Simulation summary

r²SCAN run on Sc3Fe8Al (R3m) finished: bulk modulus = 117 GPa
r²SCAN run on BaCaCuF₇ (No. 14) finished: bulk modulus = 59 GPa
EAM (force field) run on Ti₂AuAg (No. 25) finished: bulk modulus = 122 GPa
r²SCAN run on Ti₂NbSi₂ (No. 127) finished: bulk modulus = 167 GPa